DFT (r2SCAN) gives delafossite AgRhO2 (at T = 600 K) a cubic anharmonic force as a percentage of the harmonic force at classical thermal displacements of 21, a Γ_4ph as a percentage of Γ_total for heat-carrying phonons of 23 and a 100 × κ_C/(κ_P + κ_C) of 1.

DFT (r2SCAN) predicts that Rb2W3O9(TeO3) (P31c) (at 600 K) has a cubic anharmonic force as a percentage of the harmonic force at classical thermal displacements of 21, a Γ_4ph as a percentage of Γ_total for heat-carrying phonons of 26 and a 100 × κ_C/(κ_P + κ_C) of 58.

DFT (r2SCAN) gives beta-PtO2 (at T = 600 K) a cubic anharmonic force as a percentage of the harmonic force at classical thermal displacements of 17, a Γ_4ph as a percentage of Γ_total for heat-carrying phonons of 7 and a 100 × κ_C/(κ_P + κ_C) of 0.00.

DFT (r2SCAN) predicts that rhombohedral CaBi2PdO6 (No. 146) (at T = 300 K) has a cubic anharmonic force as a percentage of the harmonic force at classical thermal displacements of 16, a Γ_4ph as a percentage of Γ_total for heat-carrying phonons of 16 and a 100 × κ_C/(κ_P + κ_C) of 25.

r2SCAN+rVV10 predicts that orthorhombic Ba2MgBiAs (No. 36) (at T = 600 K) has a cubic anharmonic force as a percentage of the harmonic force at classical thermal displacements of 26, a Γ_4ph as a percentage of Γ_total for heat-carrying phonons of 11 and a 100 × κ_C/(κ_P + κ_C) of 9.

r2SCAN+U gives Mn2SiO4 (Pnma) (at 300 K) a cubic anharmonic force as a percentage of the harmonic force at classical thermal displacements of 14, a Γ_4ph as a percentage of Γ_total for heat-carrying phonons of 8 and a 100 × κ_C/(κ_P + κ_C) of 12.

r2SCAN+rVV10 predicts that monoclinic CuAsO4 (No. 12) (at T = 300 K) has a cubic anharmonic force as a percentage of the harmonic force at classical thermal displacements of 13, a Γ_4ph as a percentage of Γ_total for heat-carrying phonons of 5 and a 100 × κ_C/(κ_P + κ_C) of 0.00.

DFT (r2SCAN) predicts that K2ZrO3 (Pnma) (at 300 K) has a cubic anharmonic force as a percentage of the harmonic force at classical thermal displacements of 16, a Γ_4ph as a percentage of Γ_total for heat-carrying phonons of 14 and a 100 × κ_C/(κ_P + κ_C) of 20.

r2SCAN+U+rVV10 gives alpha-VTeO4 (No. 14) (at T = 300 K) a cubic anharmonic force as a percentage of the harmonic force at classical thermal displacements of 15, a Γ_4ph as a percentage of Γ_total for heat-carrying phonons of 6 and a 100 × κ_C/(κ_P + κ_C) of 6.

DFT (r2SCAN) gives cubic ZrB12 (No. 225) (at T = 600 K) a cubic anharmonic force as a percentage of the harmonic force at classical thermal displacements of 20, a Γ_4ph as a percentage of Γ_total for heat-carrying phonons of 10 and a 100 × κ_C/(κ_P + κ_C) of 18.

DFT (r2SCAN) gives monoclinic Ca2HoTaO6 (No. 14) (at T = 300 K) a cubic anharmonic force as a percentage of the harmonic force at classical thermal displacements of 16, a Γ_4ph as a percentage of Γ_total for heat-carrying phonons of 16 and a 100 × κ_C/(κ_P + κ_C) of 18.

r2SCAN+U predicts that ZnMn3O7 (R-3) (at 600 K) has a cubic anharmonic force as a percentage of the harmonic force at classical thermal displacements of 19, a Γ_4ph as a percentage of Γ_total for heat-carrying phonons of 8 and a 100 × κ_C/(κ_P + κ_C) of 6.

r2SCAN+U+rVV10 gives tetragonal Cs4Mn3Cl10 (No. 139) (at T = 300 K) a cubic anharmonic force as a percentage of the harmonic force at classical thermal displacements of 26, a Γ_4ph as a percentage of Γ_total for heat-carrying phonons of 11 and a 100 × κ_C/(κ_P + κ_C) of 26.

DFT (r2SCAN) predicts that trigonal ZnRu2O6 (No. 150) (at T = 300 K) has a cubic anharmonic force as a percentage of the harmonic force at classical thermal displacements of 15, a Γ_4ph as a percentage of Γ_total for heat-carrying phonons of 3 and a 100 × κ_C/(κ_P + κ_C) of 7.

r2SCAN+U gives β′-LiNiPO4 (at T = 600 K) a cubic anharmonic force as a percentage of the harmonic force at classical thermal displacements of 20, a Γ_4ph as a percentage of Γ_total for heat-carrying phonons of 12 and a 100 × κ_C/(κ_P + κ_C) of 14.

r2SCAN+U predicts that MnPtF6 (R-3) (at 300 K) has a cubic anharmonic force as a percentage of the harmonic force at classical thermal displacements of 18, a Γ_4ph as a percentage of Γ_total for heat-carrying phonons of 12 and a 100 × κ_C/(κ_P + κ_C) of 5.

DFT (r2SCAN) predicts that hexagonal InGaO3 (P63/mmc) (at 600 K) has a cubic anharmonic force as a percentage of the harmonic force at classical thermal displacements of 23, a Γ_4ph as a percentage of Γ_total for heat-carrying phonons of 7 and a 100 × κ_C/(κ_P + κ_C) of 5.

DFT (r2SCAN) gives hcp Hf (No. 194) (at T = 600 K) a cubic anharmonic force as a percentage of the harmonic force at classical thermal displacements of 20, a Γ_4ph as a percentage of Γ_total for heat-carrying phonons of 18 and a 100 × κ_C/(κ_P + κ_C) of 1.

r2SCAN+rVV10 predicts that SnGeSe2 (Pmc21) (at 300 K) has a cubic anharmonic force as a percentage of the harmonic force at classical thermal displacements of 21, a Γ_4ph as a percentage of Γ_total for heat-carrying phonons of 13 and a 100 × κ_C/(κ_P + κ_C) of 4.

r2SCAN+U predicts that monoclinic CuFeAlO4 (No. 4) (at T = 300 K) has a cubic anharmonic force as a percentage of the harmonic force at classical thermal displacements of 15, a Γ_4ph as a percentage of Γ_total for heat-carrying phonons of 9 and a 100 × κ_C/(κ_P + κ_C) of 9.

DFT (r2SCAN) predicts that MnRh2S4 (Fd-3m) (at 600 K) has a cubic anharmonic force as a percentage of the harmonic force at classical thermal displacements of 21, a Γ_4ph as a percentage of Γ_total for heat-carrying phonons of 8 and a 100 × κ_C/(κ_P + κ_C) of 2.

DFT (r2SCAN) gives orthorhombic Sr4AlTaO8 (No. 65) (at T = 300 K) a cubic anharmonic force as a percentage of the harmonic force at classical thermal displacements of 14, a Γ_4ph as a percentage of Γ_total for heat-carrying phonons of 10 and a 100 × κ_C/(κ_P + κ_C) of 8.

DFT (r2SCAN) gives CaMn2PN (Cmcm) (at 300 K) a cubic anharmonic force as a percentage of the harmonic force at classical thermal displacements of 17, a Γ_4ph as a percentage of Γ_total for heat-carrying phonons of 4 and a 100 × κ_C/(κ_P + κ_C) of 2.

DFT (r2SCAN) predicts that trigonal CaPdTeO6 (No. 163) (at T = 600 K) has a cubic anharmonic force as a percentage of the harmonic force at classical thermal displacements of 18, a Γ_4ph as a percentage of Γ_total for heat-carrying phonons of 8 and a 100 × κ_C/(κ_P + κ_C) of 7.

DFT (r2SCAN) gives NaInW2O8 (P2/c) (at 600 K) a cubic anharmonic force as a percentage of the harmonic force at classical thermal displacements of 19, a Γ_4ph as a percentage of Γ_total for heat-carrying phonons of 9 and a 100 × κ_C/(κ_P + κ_C) of 28.

DFT (r2SCAN) predicts that Na3BN2 (P21/c) (at 300 K) has a cubic anharmonic force as a percentage of the harmonic force at classical thermal displacements of 20, a Γ_4ph as a percentage of Γ_total for heat-carrying phonons of 15 and a 100 × κ_C/(κ_P + κ_C) of 22.

DFT (r2SCAN) predicts that monoclinic NdTaO4 (No. 15) (at T = 600 K) has a cubic anharmonic force as a percentage of the harmonic force at classical thermal displacements of 20, a Γ_4ph as a percentage of Γ_total for heat-carrying phonons of 14 and a 100 × κ_C/(κ_P + κ_C) of 22.

r2SCAN+rVV10 gives orthorhombic Ca2MgSbAs (No. 36) (at T = 300 K) a cubic anharmonic force as a percentage of the harmonic force at classical thermal displacements of 18, a Γ_4ph as a percentage of Γ_total for heat-carrying phonons of 4 and a 100 × κ_C/(κ_P + κ_C) of 4.

DFT (r2SCAN) predicts that orthorhombic BaNdGaO4 (No. 19) (at T = 600 K) has a cubic anharmonic force as a percentage of the harmonic force at classical thermal displacements of 23, a Γ_4ph as a percentage of Γ_total for heat-carrying phonons of 10 and a 100 × κ_C/(κ_P + κ_C) of 35.

DFT (r2SCAN) predicts that orthorhombic MgTa2S4 (No. 44) (at T = 600 K) has a cubic anharmonic force as a percentage of the harmonic force at classical thermal displacements of 20, a Γ_4ph as a percentage of Γ_total for heat-carrying phonons of 10 and a 100 × κ_C/(κ_P + κ_C) of 2.

DFT (r2SCAN) predicts that ZnSc2O4 spinel (at T = 300 K) has a cubic anharmonic force as a percentage of the harmonic force at classical thermal displacements of 16, a Γ_4ph as a percentage of Γ_total for heat-carrying phonons of 6 and a 100 × κ_C/(κ_P + κ_C) of 4.

DFT (r2SCAN) gives trigonal Ca2MgS3 (No. 164) (at T = 600 K) a cubic anharmonic force as a percentage of the harmonic force at classical thermal displacements of 25, a Γ_4ph as a percentage of Γ_total for heat-carrying phonons of 27 and a 100 × κ_C/(κ_P + κ_C) of 11.